## cubic intermetallic HfPdCuIn [F-43m]
GGA-PBEsol results
unit cell volume (Z = 4): 264.0 Å³

## hexagonal intermetallic RuIr [P-6m2]
r²SCAN results
unit cell volume (2 atoms): 27.70 Å³

## In4SbBi3 [P-43m]
HSE12s results
unit cell volume: 299.3 Å³
number of atoms in the cell: 8
volume per atom: 37.42 Å³

## tetragonal CrNi6As (chromium nickel arsenide) [P4/mmm]
MACE-MPA-0 (machine-learned potential) results
unit cell volume (Z = 1): 91.45 Å³
volume per atom: 11.43 Å³